First-principles data

[r2SCAN+rVV10] (0001) trigonal SiH surface (P3̄m1, trigonal): surface energy per unit area = 0.08 J/m²
[r2SCAN] (101̄1) trigonal Ra₂SiO₄ surface (P3̄m1, trigonal) (remark: perhaps lowered by a distortion): surface energy per unit area = 0.66 J/m²
[r2SCAN] K (Im-3m), (310) surface: surface energy per unit area = 0.13 J/m² [experiment: K (bcc, Im-3m): mean surface energy = 0.149 J/m²]
[r2SCAN] (101̄7) rhombohedral B₇O₃N₅ surface (R3m, rhombohedral) (remark: may be polar): surface energy per unit area = 2.04 J/m²